Task: estimate the DFT-LDA result for MnAl in Pm-3m.
Answer: conventional cell volume (2 atoms) 23.99 Å³

Q: What does SevenNet-l3i5 (machine-learned potential) give for Ca2Nb2O7 in Cmc2_1?
A: The volume of the unit cell is 596.9 Å³ and the number of formula units Z is 4.

Q: What does TPSS give for Ru2Pt in P-62m?
A: The volume of the unit cell (Z = 2) is 84.69 Å³.

Task: estimate the PET-MAD-S 1.6 (machine-learned potential) result for CsZnBiBr6 in P-31c.
Answer: unit cell volume (18 atoms) 714.6 Å³ and volume per atom 39.70 Å³

Q: What does r²SCAN give for ordered Mg0.5Zn0.5SiN2 in Pc?
A: The unit-cell volume is 166.9 Å³, the number of atoms in the cell is 16 and the volume per atom is 10.43 Å³.

Task: estimate the HSE result for ordered AlP0.5As0.5 in P2_1/m.
Answer: unit cell volume (8 atoms) 179.4 Å³ and volume per atom 22.43 Å³

Task: estimate the MACE-MPA-0 (machine-learned potential) result for TiNb7N8 in Pmmm.
Answer: cell volume V 172.9 Å³ and number of formula units Z 1

Task: estimate the GGA-PBEsol result for CuInAlGa3O8 in R3m.
Answer: unit cell volume (hexagonal axes) 446.3 Å³ and number of formula units Z 3

Q: What does r²SCAN give for SrS3 in P-42_1m?
A: The unit cell volume is 180.6 Å³ and the number of formula units Z is 2.

Q: What does r²SCAN give for YS2 in C2/m?
A: The volume of the unit cell (12 atoms) is 275.8 Å³.

Q: What does PET-OMAD-S (machine-learned potential) give for Sc3Sn2N4 in R-3m?
A: The volume of the unit cell (hexagonal axes) is 420.2 Å³ and the number of atoms in the cell is 27.

Task: estimate the PET-OMat-S+D3(BJ) (machine-learned potential) result for N2SeS2O2 in C2/c.
Answer: volume of the conventional unit cell (Z = 4) 476.2 Å³